Computed values

r²SCAN+rVV10 run on amorphous Si70B30 oxide (remark: a learned potential made the glass) finished: harmonic heat capacity (100 K) = 0.280 J/(g K), harmonic heat capacity (150 K) = 0.429 J/(g K), harmonic heat capacity (200 K) = 0.559 J/(g K), harmonic heat capacity (250 K) = 0.670 J/(g K), harmonic heat capacity (300 K) = 0.765 J/(g K), harmonic heat capacity (400 K) = 0.917 J/(g K)